At the PET-MAD-S 1.6 (machine-learned potential) level, Cu (#225) shows a speed of sound (longitudinal, polycrystalline) of 4.555 km/s, a transverse sound velocity vt of the polycrystalline aggregate of 2.193 km/s and a ΘD (elastic) of 325.5 K. In experiments on it, the longitudinal speed of sound is 5.01 km/s (298 K), the transverse speed of sound is 2325 m/s, or 2.325 km/s (298 K, annealed) and the Debye temperature is 315 K (fcc).